DFT results

B₂Nb₄SbSn (P-6m2) / PBEsol / density of states within about 0.2 eV of the Fermi energy 0.335 states/eV per atom / shear modulus (VRH average) 96.28 GPa / polycrystalline Young's modulus (Hill) 242.5 GPa / elastic constant C11 257.7 GPa / elastic constant C12 87.47 GPa / elastic constant C13 140.2 GPa
NiAl4 (I4/mmm) / SOGGA / density of states within about 0.2 eV of the Fermi energy 0.335 states/eV per atom
LaPtTe (P-6m2) / PBEsol / density of states within about 0.2 eV of the Fermi energy 0.736 states/eV per atom / mean Fermi velocity ⟨vF⟩ 3.626 10⁵ m/s / shear modulus (VRH average) 44.40 GPa / polycrystalline Young's modulus (Hill) 115.6 GPa / elastic constant C11 190.1 GPa / elastic constant C12 106.8 GPa
Ag₂AuNi (R3m) / r²SCAN / density of states within about 0.2 eV of the Fermi energy 0.608 states/eV per atom / mean Fermi velocity ⟨vF⟩ 4.943 10⁵ m/s / spin polarisation near the Fermi level -55.69 % / largest local magnetic moment (spin contribution) 0.878 μ_B